With r2SCAN, we obtain for ZrSi2C3 (Imm2, No. 44) a lowest q = 0 optical phonon frequency ν_opt (minus sign if imaginary) of 177.1 cm-1.
Calculations on Sc2Se3 (scandium(III) selenide) (R-3m, No. 166) (temperature: 600 K) with r²SCAN+rVV10 yield an intragrain lattice thermal conductivity along a for a grain size of 100 nm of 2.9 W/m·K, an intragranular κ_lat along the b axis (grain size 100 nm) of 2.9 W/m·K and a lattice thermal conductivity κL of an individual 100 nm crystallite along the c axis of 0.47 W/m·K.
With r2SCAN, we obtain for the (100) surface of Ba3RuO7 (P4/mbm) (ending in Ba over O) a workfunction of 4.5 eV.
Calculations on Ba3La2UAs6 (C2/m) with r²SCAN+SOC yield a valence-band spin splitting of 0.00 meV, a linear spin-splitting coefficient for holes of 0.00 eV Å, a CB spin splitting of 0.00 meV and a CB spin-splitting coefficient α of 0.00 eV Å.